Computed values

R-3m SrSn2As2(0001) on P-3m1 Zr5Te6(11-20) by r2SCAN+rVV10 => work of separation W_sep 0.76 J/m², shortest film–substrate distance 2.99 Å, ΔΦ (film relative to the substrate) -0.04 eV
Bi3Se4(0001) (R-3m) grown on GeS(100) (Pnma) by r2SCAN+rVV10 (remark: this method failed a lab check: work of separation) => work of separation W_sep 0.29 J/m²
P63/mmc BN(0001) on R-3m B(10-11) by r2SCAN+rVV10 => work of separation W_sep 0.547 J/m², shortest film–substrate distance 1.72 Å, interfacial dipole shift -1.13 eV
P-4m2 Si3Ge(210) [diamond structure (310)] on I-42d CdSiAs2(110) by r2SCAN+rVV10 => work of separation W_sep 1.81 J/m², shortest film–substrate distance 2.36 Å, interfacial dipole shift 0.219 eV
Pt(110) (Fm-3m) grown on Pb3O4(100) (Pbam) by r2SCAN+rVV10 (remark: this method failed a lab check: work of separation) => work of separation W_sep 1.47 J/m²
TiAl(101) (P4/mmm) grown on BAs(111)A (F-43m), lattice match 3 by r2SCAN+rVV10 (remark: this method failed a lab check: work of separation) => work of separation W_sep 2.99 J/m²
Ni3Se2(10-11) (R32) grown on Cu(111) (Fm-3m) by r2SCAN+rVV10 => work of separation W_sep 1.93 J/m², shortest film–substrate distance 2.42 Å, ΔΦ (film relative to the substrate) -0.331 eV
NdTe(100) (Fm-3m) grown on MoTe2(0001) (P63/mmc) by r2SCAN+rVV10 (remark: this method failed a lab check: work of separation) => work of separation W_sep 0.445 J/m²
I4/mmm Gd2BiO2(103) on Fm-3m CoSi2(110) by r2SCAN+rVV10 => work of separation W_sep 1.67 J/m², shortest film–substrate distance 1.72 Å, ΔΦ (film relative to the substrate) -1.33 eV
P63/mmc Tl(10-11) on P63mc CdS(10-10) by r2SCAN+rVV10 (remark: this method failed a lab check: work of separation) => work of separation W_sep 0.578 J/m²
P-421c Pd4S(100) on P4/nmm LaCuOSe(101) by r2SCAN+rVV10 (remark: this method failed a lab check: work of separation) => work of separation W_sep 1.57 J/m²
R-3m B6P(10-11) on F-43m BN(110) by r2SCAN+rVV10 => work of separation W_sep 2.08 J/m², shortest film–substrate distance 1.58 Å, interfacial dipole shift 0.132 eV